First-principles data

monoclinic Be2ScCN in C2/m by r²SCAN → conventional cell volume (20 atoms) 173.0 Å³, volume per atom 8.650 Å³